When Sr2ZnAl3 (Cm, no. 8) is calculated with DFT-PBEsol, the conventional cell volume (12 atoms) is 286.1 Å³. We ran DFT-HSE06 on Mg3Zn3S2Se4 (Cm, no. 8) and found that its conventional cell volume is 565.5 Å³ and its number of atoms in the cell is 24. We ran DFT-r2SCAN on Ca5Sm2Rh (R-3m, no. 166) and found that its conventional cell volume (hexagonal axes, 24 atoms) is 930.0 Å³. We ran PBE+D3(BJ) on Tl2Te5 (I4/m) and found that its conventional cell volume is 485.1 Å³, its number of formula units Z is 2 and its volume per atom is 34.65 Å³. We ran DFT-r2SCAN on CsVAs2O7 (C2) and found that its conventional cell volume is 409.5 Å³ and its number of atoms in the cell is 22. When NaNO2 (Imm2, no. 44) is calculated with revPBE, the conventional cell volume is 122.2 Å³ and the number of atoms in the cell is 8. When RbBi3O5 (Pc, no. 7) is calculated with DFT-PBEsol, the conventional cell volume (18 atoms) is 339.5 Å³. We ran EAM (force field) on TiPd3 (I4/mmm) and found that its conventional cell volume is 125.8 Å³, its number of formula units Z is 2 and its volume per atom is 15.72 Å³. When GaBiTe2 (R-3m) is calculated with DFT-PBEsol, the conventional cell volume (hexagonal axes, Z = 3) is 356.4 Å³ and the volume per atom is 29.70 Å³. We ran DFT-PBEsol on Li2PdGe (F-43m, no. 216) and found that its conventional cell volume is 214.6 Å³ and its number of atoms in the cell is 16. We ran DFT-r2SCAN on Sc8Se3S4 (C2/m, no. 12) and found that its conventional cell volume (Z = 2) is 591.0 Å³. We ran PET-OMat-S (machine-learned potential) on InGa5B2P8 (R3m, no. 160) and found that its conventional cell volume (hexagonal axes, 48 atoms) is 916.8 Å³. When Ag2MgGeSe4 (I-4, no. 82) is calculated with r2SCANh, the conventional cell volume is 412.5 Å³ and the number of atoms in the cell is 16. When SrYAuS3 (P2_1/m, no. 11) is calculated with SOGGA11, the conventional cell volume (12 atoms) is 290.6 Å³. We ran DFT-PBEsol on Si2CGe (Cm, no. 8) and found that its conventional cell volume is 240.3 Å³, its number of formula units Z is 4 and its volume per atom is 15.02 Å³. We ran DFT-r2SCAN on AgUS3 (R3c, no. 161) and found that its conventional cell volume (hexagonal axes) is 696.3 Å³ and its number of atoms in the cell is 30. When Hf6AlP2 (Fddd) is calculated with r2SCAN+rVV10, the conventional cell volume is 2637 Å³ and the number of formula units Z is 16. When Pd6In3Hf2Ga (Cmmm, no. 65) is calculated with SOGGA11, the conventional cell volume is 433.8 Å³, the number of formula units Z is 2 and the volume per atom is 18.07 Å³. When Tl3NaS2 (P-4m2, no. 115) is calculated with DFT-PBEsol, the conventional cell volume (Z = 1) is 174.3 Å³. We ran r2SCAN+rVV10 on BeGeN2 (Pna2_1, no. 33) and found that its conventional cell volume is 147.0 Å³ and its number of atoms in the cell is 16. When Ba2H2O (Ibam) is calculated with r2SCAN+rVV10, the conventional cell volume is 473.0 Å³ and the number of formula units Z is 4. We ran DFT-PBEsol on Hf4FeGa (P4/mcc, no. 124) and found that its conventional cell volume is 222.0 Å³ and its number of formula units Z is 2. When MgZn3S4 (P-43m) is calculated with DFT-HSE06, the conventional cell volume is 164.9 Å³ and the number of atoms in the cell is 8. We ran PET-OMat-S (machine-learned potential) on Rb2DyCuCl6 (Fm-3m, no. 225) and found that its conventional cell volume is 1125 Å³ and its number of formula units Z is 4.